[r²SCAN+U] CoMnV4O12 (C2): net moment per formula unit = 8.00 μB
[HSEsol] tetragonal AgZn2InTe4 (I-42m, no. 121): net moment per formula unit = 0.00 μB
[rVV10] rhombohedral Au2RuBr6 (R-3, no. 148) (remark: another spin order may be lower): net moment per formula unit = 1.07 μB
[r²SCAN+rVV10] ZrTi4Be5 (P4/mmm): net moment per formula unit = 0.00 μB